First-principles data

When AlCsN5Si2W [#156] is calculated with r2SCAN+rVV10, the volumetric mass density is 3.76 g/cm3, the E_compound − E_competing phases is 62 meV per atom, the cohesive energy per atom is 5.75 eV/atom and the N(E_F) is 0.18 per eV per atom. We ran r2SCAN on a random alloy of CuGa0.75Fe0.25S2 [I-42d] and found that its volumetric mass density is 4.35 g/cm3. Measurements on Pb3O2(SO4) (P21/m) find a density of 7.63 g/cm³ (β, monoclinic, calculated from X-ray cell). We ran r2SCAN+rVV10 on Pb3O2(SO4) [P21/m] and found that its volumetric mass density is 7.77 g/cm3. We ran r2SCAN+rVV10 on amorphous 62.8SiO2·13.4B2O3·20.9CaO·2.9Al2O3 (remark: a learned potential made the glass) and found that its gravimetric density is 2.393 g/cm3, its tensile modulus is 63.972 GPa, its cation coordination number (mean) is 4.212, its avg. bond length is 1.795 angstrom and its formation energy is -2.963 eV/atom. When amorphous 58.8Ta2O5·16.7Ga2O3·24.6BaO is calculated with r2SCAN+rVV10 (remark: a learned potential made the glass), the specific mass is 7.12 g/cm3. We ran r2SCAN+rVV10 on amorphous 72.2SiO2·16.7GeO2·6.1B2O3·5La2O3 (remark: a learned potential made the glass) and found that its gravimetric density is 2.828 g/cm3, its tensile modulus is 54.773 GPa, its cation coordination number (mean) is 4.111, its avg. bond length is 1.747 angstrom and its formation energy is -2.796 eV/atom. We ran r2SCAN on GaGdNi2 [#51] and found that its volumetric mass density is 8.79 g/cm3, its E_compound − E_competing phases is -1 meV per atom, its cohesive energy per atom is 4.57 eV/atom and its N(E_F) is 0.45 per eV per atom. We ran r2SCAN on Al23U8 [#123] (NSP calculation) and found that its volumetric mass density is 7.01 g/cm3, its cohesive energy per atom is 4.08 eV/atom and its N(E_F) is 1.759 per eV per atom. We ran r2SCAN+rVV10 on ordered In0.5Al0.5N [#33] and found that its volumetric mass density is 5.58 g/cm3, its E_compound − E_competing phases is 10 meV per atom and its cohesive energy per atom is 4.90 eV/atom. When V5Ga2P [I4/mcm] is calculated with r2SCAN, the volumetric mass density is 6.71 g/cm3, the E_compound − E_competing phases is 55 meV per atom, the cohesive energy per atom is 4.52 eV/atom and the N(E_F) is 0.55 per eV per atom. We ran r2SCAN+rVV10 on Cl2TeTl4 [#122] and found that its volumetric mass density is 7.63 g/cm3, its E_compound − E_competing phases is 26 meV per atom and its cohesive energy per atom is 2.89 eV/atom. We ran r2SCAN+U on MgO3V [#63] and found that its volumetric mass density is 2.95 g/cm3 and its E_compound − E_competing phases is -1 meV per atom. We ran r2SCAN on MgSiZn [#194] and found that its volumetric mass density is 3.658 g/cm3, its mean nearest-neighbour (NN) spacing is 2.568 angstrom, its lattice parameter a is 4.075 angstrom, its c is 7.435 angstrom and its mean bond length between the Si site and its 3 nearest neighbours is 2.353 angstrom. When Al3Ga2Sc [#123] is calculated with r2SCAN, the volumetric mass density is 4.40 g/cm3, the cohesive energy per atom is 3.73 eV/atom and the N(E_F) is 0.448 per eV per atom. When Ba6CuIn2N [#12] is calculated with r2SCAN, the volumetric mass density is 4.80 g/cm3. We ran r2SCAN on MgN3Re [#69] and found that its volumetric mass density is 4.25 g/cm3 and its cohesive energy per atom is 4.88 eV/atom.